CsAu2SbSe4 (I222) was studied in r2SCAN with spin–orbit coupling, where its spin-orbit-induced spin splitting in the valence band equals 56 meV, its spin-splitting parameter α of the valence band equals 0.31 eV Å, its spin splitting of the conduction band equals 6 meV and its k-linear conduction-band spin-splitting coefficient equals 0.18 eV Å.

lead orthoarsenate (Pb3(AsO4)2) (P2_1/c) was studied in r2SCAN with spin–orbit coupling, where its spin-orbit-induced spin splitting in the valence band equals 0.00 meV, its spin-splitting parameter α of the valence band equals 0.00 eV Å, its spin splitting of the conduction band equals 0.00 meV and its k-linear conduction-band spin-splitting coefficient equals 0.00 eV Å.